{"formula": "AuAg₅", "sg": "P6̄2m", "xc": "PBEsol", "conventional cell volume (Z = 1) [Å³]": 100.4, "volume per atom [Å³]": 16.73}
{"formula": "1T-hafnium diselenide", "sg": "P3̄m1", "xc": "LDA", "unit-cell volume (Z = 1) [Å³]": 70.00}
{"formula": "Ca₂MgSn₉", "sg": "P4/mmm", "xc": "r²SCAN", "unit cell volume (12 atoms) [Å³]": 315.4}
{"formula": "SiGe", "sg": "P3m1", "xc": "PBEsol", "unit cell volume [Å³]": 171.4, "number of formula units Z": 4, "volume per atom [Å³]": 21.43}